DFT results

With DFT-r2SCAN, we obtain for Mn$_3$Co$_8$Si$_5$ (Pm-3m, cubic) a mean Mn on-site force constant of 231 N/m, a mean Co on-site force constant of 204 N/m and a mean Si on-site force constant of 173 N/m.